DFT results

[r²SCAN+U+rVV10] TiPb₂KBr₈ [P1̄]: m(Ti) = 0.88 μB
[r²SCAN+rVV10] 2H-WSe₂: average Bader volume of W = 14.2 Å3, average Bader volume of Se = 23.9 Å3
[DFT-PBEsol] In₃Ti₂ [P4/m]: bulk elastic modulus = 99 GPa
[r²SCAN+U+rVV10] Mn2PdO6 [P-31m]: energy above the convex hull = 78 meV atom⁻¹, calculated density = 5.36 g/cm³
[DFT-r2SCAN] PtIr₃Sr₂Sb₄ [P4̄m2]: average Bader volume of Sr = 18.5 Å3, average Bader volume of Ir = 25.3 Å3, average Bader volume of Pt = 24.3 Å3, average Bader volume of Sb = 21.9 Å3
[DFT-r2SCAN] TaₓCr₁₋ₓSi₂ (x = 0.222) [P6₂22], substitutionally disordered alloy: mixing energy = 60.8 meV atom⁻¹, ΔH_mix/[x(1 − x)] = 1.055 eV per shared site, net magnetic spin moment μ_spin = 0.05 Bohr magnetons per atom, calculated density = 6.16 g/cm³, excess volume relative to Vegard's law = 1.1 %
[PET-OMat-S (machine-learned potential)] Ir₃Fe [Pm3̄m]: longitudinal wave velocity of the polycrystalline aggregate = 4.383 km/s, S-wave velocity of the polycrystalline material = 2.913 km/s, θD from the mean sound velocity = 394.3 K
[DFT-HSE06] La2PtCu3 [Pmm2]: mean density of states in a window of roughly ±0.4 eV centred on EF = 0.524 states/eV per atom
[r²SCAN+rVV10] P-3m1 MgCl2(0001) on I41/amd TiO2(101): interfacial work of separation = 0.211 J m⁻², shortest interfacial contact distance = 2.89 Å, interfacial dipole shift = -0.0647 eV
[DFT-r2SCAN] TaScGe [I4/mmm]: Sc spin moment magnitude (with SOC) = 0.19 μB
[PET-OMat-S (machine-learned potential)] In2B6N5P3 [P3m1] (remark: without LO-TO splitting): highest Γ-point phonon frequency = 1053 cm⁻¹
[DFT-HSE06] Li2BaSiSSe3 [Cm], Sb substituting for Se (site 1 of 2), 1 in 12: a = 8.395 Å, lattice constant b = 9.736 Å, lattice parameter c = 6.341 Å, average distance from the dopant site to its nearest neighbor = 2.503 Å, volumetric strain based on volume per atom = 2.023 %